Computed values

Calculations on ZnGe2I6 (No. 164) with DFT (r2SCAN) yield a unit cell volume of 326.7 Å³ and a number of formula units Z of 1.
Calculations on TaVNbRu (No. 99) with HSEsol yield a unit cell volume (4 atoms) of 60.89 Å³.
Calculations on Y2MnNi9 (No. 123) with DFT (r2SCAN) yield a unit cell volume (12 atoms) of 157.2 Å³.
With r2SCAN+U, we obtain for K2CuPd3F12 (No. 12) a unit cell volume of 597.2 Å³ and a number of atoms in the cell of 36.
With PET-OMat-S (machine-learned potential), we obtain for TaCd3 (No. 221) a unit cell volume (4 atoms) of 79.66 Å³.
Calculations on Ba2CoWO6 (No. 225) with WC yield a unit cell volume of 520.3 Å³, a number of atoms in the cell of 40 and a volume per atom of 13.01 Å³.
Calculations on AuGaTe2 (No. 122) with HSE06+D3 yield a unit cell volume of 457.6 Å³ and a number of formula units Z of 4.
Calculations on θ-Fe4Al13 with vdW-DF2 yield a unit cell volume (Z = 6) of 1520 Å³.
With DFT (r2SCAN), we obtain for LiVSi2O6 (No. 15) a unit cell volume (Z = 4) of 418.1 Å³.
With PET-MAD-S 1.6 (machine-learned potential), we obtain for SrRh2SiGe (No. 129) a unit cell volume of 180.3 Å³ and a number of atoms in the cell of 10.
Calculations on Hf2Sn3O10 (No. 65) with hybrid DFT (HSE06) yield a unit cell volume (60 atoms) of 735.6 Å³ and a volume per atom of 12.26 Å³.
With DFT (r2SCAN), we obtain for Hf2S (dihafnium sulfide) (No. 194) a unit cell volume (Z = 2) of 116.3 Å³.
Calculations on In2HfO5 (No. 2) with DFT (r2SCAN) yield a unit cell volume (Z = 4) of 397.1 Å³.
With PET-OMat-S+D3(BJ) (machine-learned potential), we obtain for LiGaSe2 (lithium selenogallate) (No. 122) a unit cell volume (16 atoms) of 364.6 Å³.
With WC, we obtain for K2SiF2Cl4 (No. 12) a unit cell volume (18 atoms) of 402.4 Å³ and a volume per atom of 22.36 Å³.
Calculations on NbPt2Al3 (No. 26) with MACE-MPA-0 (machine-learned potential) (remark: doubtful: it relaxed to a cell whose proportions differ from the given one's by over 8%) yield a unit cell volume (Z = 2) of 185.9 Å³.